DFT results

Ba3SnGe2O8 (space group P-3m1) / DFT (r2SCAN) (remark: has imaginary modes) / most imaginary phonon frequency: -106 cm-1 / highest phonon frequency: 867 cm-1 / highest longitudinal phonon frequency at gamma: 867 cm-1
NiInO3 (space group Pnma, No. 62) / r²SCAN+U / states at the Fermi level per eV per atom of its element (Ni 3d): 0.19 / states at the Fermi level per eV per atom of its element (In 5s): 0.001 / states at the Fermi level per eV per atom of its element (In 5p): 0.006 / states at the Fermi level per eV per atom of its element (O 2p): 0.15
C9H7Mo2N7O6 (space group P-1, No. 2) / r²SCAN+rVV10 / energy above hull: 240 meV/atom / cohesive energy: 5.25 eV/atom / density: 2.46 g/cm³
ordered Rb1.5Li0.5SeO3 (space group P-3m1, No. 164) / DFT (r2SCAN) / mean Bader basin volume (Rb): 25.2 Å³ / mean Bader basin volume (Li): 4.1 Å³ / mean Bader basin volume (Se): 20.2 Å³ / mean Bader basin volume (O): 17.1 Å³
ZnGaSnSb3 (space group Imm2, No. 44) / r²SCAN with spin–orbit coupling (remark: The undoped crystal's own electrons and holes change the coefficient by 10 μV/K or more up to 10¹⁹ per cm³ at 300 K, up to 10²⁰ at 600 K and up to 10²⁰ at 900 K, and the second set's often at heavier doping and lower temperature too. Those values, of which some even have their sign reversed, hang on the gap, and on giving electrons and holes the same relaxation time. r2SCAN can close a real gap) / undoped Seebeck coefficient (c, 300 K): -34 μV/K / undoped Seebeck coefficient (c, 600 K): -76 μV/K / undoped Seebeck coefficient (c, 900 K): -70 μV/K
AgMg2AlSe4 (space group I-42m, No. 121), Cr replacing Mg (CrMg) / DD-RSH-CAM / transition level below conduction band (+1/0): 3.37 eV / transition level above valence band (0/-1): 3.32 eV
W3VSe8 (space group P-6m2, No. 187), -0.8% biaxial strain in the (10-10) plane / r²SCAN+D3(BJ) / net moment: 0.1 μB/atom
AmICl (space group Pnma, No. 62) / r²SCAN+rVV10 / nearest neighbours (Am–Cl): 2.97 Å / nearest neighbours (Am–I): 3.39 Å
Ta5Si3 on Si(111), with segregated Be / r²SCAN with HSE06 band edges (remark: this method failed its lab check) / electron barrier: 0.46 eV / hole barrier: 0.66 eV
hexagonal Nb2GaC(0001) on rhombohedral AlF3(0001) / r²SCAN+rVV10 (remark: this method failed a lab check: work of separation) / work of separation: 1.42 J/m²
Mg2Rh3Sn (space group Cmmm, No. 65) / DFT (r2SCAN) / elastic constant (C11): 265 GPa / elastic constant (C12): 77.0 GPa / elastic constant (C13): 102 GPa / elastic constant (C22): 258 GPa / elastic constant (C23): 103 GPa / elastic constant (C33): 247 GPa
In3Ga2B2As7 (space group R3m, No. 160) / DFT (r2SCAN) / volume: 23 Å³/atom
cryolite (Na3AlF6) / DFT (r2SCAN) / bulk modulus: 58 GPa
amorphous Zr48Si26Hf17La9 oxide / r²SCAN+rVV10 (remark: a learned potential made the glass) / density: 5.499 g/cm³ / Young's modulus: 116.980 GPa / mean coordination of the cations: 5.868 / mean bond length: 2.080 Å / formation energy: -3.491 eV/atom
Sc2CuSn (space group F-43m, No. 216) / WC / density of states within about 0.2 eV of the Fermi level: 1.873 states/eV per atom / mean Fermi velocity: 1.499 10⁵ m/s
Cu(001) on TaC(001) (rock salt structure) / r²SCAN+rVV10 / work of separation: 2.53 J/m² / work of adhesion (at most twice the metal's surface energy): 2.53 J/m² / contact angle: 75 degrees / spacing: 2.28 Å
KSbO2 (space group C2/c, No. 15) / DFT-PBEsol / energy of formation: -1.6 eV/atom
FeIr2Pt (space group P2/m, No. 10) / DFT (r2SCAN) / field gradient Vzz (Fe): 2.72 ×10²¹ V/m²
Hf2FeIr2CoGa2 (space group P-4m2, No. 115) / MACE-MPA-0 (machine-learned potential) (remark: without LO-TO splitting) / top optical phonon: 201 cm-1
Mo5Si3 (space group P63/mcm) / DFT (r2SCAN) / reflectance (450 nm): 52 % / reflectance (550 nm): 53 % / reflectance (633 nm): 52 % / reflectance (650 nm): 53 %
KLuS2 (space group R-3m), holes / r²SCAN with spin–orbit coupling / Seebeck coefficient at 300 K (doping 1e+18 per cm³): 501 μV/K / Seebeck coefficient at 300 K (doping 1e+19 per cm³): 309 μV/K / Seebeck coefficient at 300 K (doping 1e+20 per cm³): 156 μV/K / Seebeck coefficient at 300 K (doping 1e+21 per cm³): 46 μV/K
YNi2Si (space group Pnma) / DFT (r2SCAN) / unscreened plasma energy of free electrons: 2.46 eV / least unscreened plasma energy over polarisations: 1.72 eV / lowest plasmon: 16.25 eV / plasmonic quality −ε1/ε2 at 633 nm: 0.15 / sunlight absorbed by an opaque piece: 43 % / daylight through a 10 nm film: 24 %
Ag3F8 (space group P21/c), temperature: 300, mass of: F, mass: 107.9 / Boltzmann equation in r²SCAN+U, with F's mass set to 107.9 / mean width of the phonons, as a share of their frequency, at 300 K by the Boltzmann equation in r2SCAN+U, with one element's mass changed: 3.49 % / share of the lattice thermal conductivity that is tunnelling between modes at 300 K by the Boltzmann equation in r2SCAN+U, with one element's mass changed: 24.66 % / share of the heat-carrying phonons' scattering that is by four-phonon collisions at 300 K by the Boltzmann equation in r2SCAN+U, with one element's mass changed: 20.1 % / free path beyond which half of the heat is carried at 300 K by the Boltzmann equation in r2SCAN+U, with one element's mass changed: 4.3 nm
GaTaO4 (space group Cmmm), +2% uniaxial strain along [010] / DFT (LDA) / volume: 11 Å³/atom
Ta(110) deposited on cubic perovskite-type KTaO3(110) / r²SCAN+rVV10 (remark: this method failed a lab check: a work of adhesion's change between two substrates) / work of separation: 1.99 J/m² / work of adhesion (at most twice the metal's surface energy): 1.99 J/m² / contact angle: 108 degrees
Hf2MoCr3 (space group R-3m, No. 166) / DFT (r2SCAN) / shear modulus: 60.0 GPa / Young's modulus: 152 GPa / Poisson ratio: 0.27 / density: 10.6 g/cm³ / hydrostatic bulk modulus: 107 GPa / universal anisotropy index: 0.06
BaAl4O7 (010) (space group Pmn21, No. 31), outermost layer 2 O, subsurface BaAl2, from the bulk band edges / hybrid DFT (HSE06) / surface ionization energy: 8.1 eV
Ce2InS5 (space group Pbam) / DFT (r2SCAN) / net moment: 0.0 μB/atom
Li3Nb6O11 (space group P-3m1, No. 164) / hybrid DFT (HSE06) / calculated band gap: 0.2 eV
sulvanite-type Cu3VTe4, native Cu interstitial (Cu_i) / r²SCAN+rVV10 with HSE06 band edges / zero phonon line (hole capture at charge 0): 0.70 eV / relaxation energy (hole capture at charge 0): 0.04 eV / emission peak if radiative (hole capture at charge 0): 0.66 eV / emission width at 300 K (hole capture at charge 0): 0.11 eV
Y3O4Br (space group Cmcm), O vacancy, site 4c at 0 0.57 0.25 / r²SCAN with HSE06 band edges / transition level above valence band (+2/+1): 2.90 eV / transition level below conduction band (+2/+1): 2.88 eV / transition level above valence band (+1/0): 4.27 eV / transition level below conduction band (+1/0): 1.51 eV / transition level above valence band (0/-1): 5.71 eV / transition level below conduction band (0/-1): 0.06 eV
(Gd0.25Dy0.75)2O3 (space group Ia-3, No. 206), substitutionally disordered alloy / DFT (r2SCAN) / mean sizes of spin moments in atomic spheres without the 4f moments of Dy (Gd): 6.85 μB